Simulation summary

| Crystal | Space group | Theory | Result | lab value |
|---|---|---|---|---|
| Li3CuO3 | P42/mnm | DFT-r2SCAN | G 37.5 GPa; modulus of elasticity 98.3 GPa; Poisson's ratio ν 0.31; density ρ 3.29 g/cc; bulk modulus 86.1 GPa; A^U 0.54 | density = 3.17 g/cm³ (Li3AuO3 type, powder) |
| intermetallic Y2Rh4Ga3Al | P-4m2, tetragonal | DFT-r2SCAN | abs. cross section per particle volume (small sphere in water, 400–700 nm) 19 μm²/μm³; abs. cross section per particle volume (small sphere in water, 700–1350 nm) 5.1 μm²/μm³ | - |
| tin silicide (SnSi3) | P1, triclinic | DFT-HSE06 | calculated widest DOS gap near the Fermi level EF 0.839 eV; calculated gap between the highest occupied and lowest unoccupied levels 0.839 eV | - |
| barium scandium neptunium oxide (Ba3ScNp2O9) | Cm, monoclinic | r2SCAN+U | Np–O nearest-neighbor distance 2.08 Å; Sc–O nearest-neighbor distance 2.08 Å; Ba–O nearest-neighbor distance 2.81 Å | - |